DFT results

KF3 (I4/mcm) (temperature: 300) was studied in PET-OMAD, anharmonic (SCPH), at 300 K (on a structure that the potential relaxed and DFT didn't), where its volume at 300 K from SCPH with a machine-learned potential equals 16.56 Å^3/atom and its MLP-based SCPH phonon entropy S_ph at 300 K equals 132.8 J/(mol K).